Ca2GaAl in Cmcm by r2SCAN → shear modulus μ 31.1 GPa, elastic modulus 75.8 GPa, transverse contraction ratio 0.22, volumetric mass density 2.99 g/cc, B 44.6 GPa, universal anisotropy 0.49
NaGeCl3 in R3c, under biaxial strain of +2.25% in the (0001) plane by PBEsol → lowest zone-centre optic mode frequency (negative when imaginary) 46.59 cm⁻¹, average high-frequency dielectric constant 3.260, static refractive index n(0) averaged over directions 1.806, birefringence Δn (ne − no) -0.025